crystal  theory  result
Pnma Ni2Si(100) on Fm-3m CsH(100)  r2SCAN+rVV10  shortest interfacial contact distance 1.54 angstrom; potential step due to the interface dipole 3.57 eV
Zr₂InN(0001)/c-BN(111)A interface, fit 3  r2SCAN+rVV10  shortest interfacial contact distance 2.10 angstrom; potential step due to the interface dipole -1.92 eV
YbSi₂(112̄0)/MgI₂(0001) interface  r2SCAN+rVV10  shortest interfacial contact distance 3.39 angstrom; potential step due to the interface dipole 0.594 eV
P42/mnm TaO2(100) on F-43m BeTe(110)  r2SCAN+rVV10  shortest interfacial contact distance 1.56 angstrom
Al(110)/Si₃Ge(112) [diamond structure (110)] interface  r2SCAN+rVV10  shortest interfacial contact distance 2.50 angstrom; potential step due to the interface dipole -1.05 eV
IrO₂(110)/CaSc₂O₄(001) interface  r2SCAN+rVV10  shortest interfacial contact distance 2.04 angstrom; potential step due to the interface dipole 1.00 eV
Au(111)/NbAs(001) interface  r2SCAN+rVV10  shortest interfacial contact distance 2.73 angstrom
TaB₂(101̄1)/SrCuAs(0001) interface  r2SCAN+rVV10  shortest interfacial contact distance 2.76 angstrom; potential step due to the interface dipole 2.20 eV
R-3m Bi(0001) on P63/mmc BaAgP(0001)  r2SCAN+rVV10  shortest interfacial contact distance 3.66 angstrom; potential step due to the interface dipole 2.15 eV
cubic C(110)/BiSe₂(100) interface  r2SCAN+rVV10  shortest interfacial contact distance 2.02 angstrom
Fm-3m ScAs(100) on Pnma BaI2(100)  r2SCAN+rVV10  shortest interfacial contact distance 3.07 angstrom; potential step due to the interface dipole -0.22 eV
TiC(100)/In₂Si₂O₇(110) interface  r2SCAN+rVV10  shortest interfacial contact distance 2.04 angstrom; potential step due to the interface dipole -0.79 eV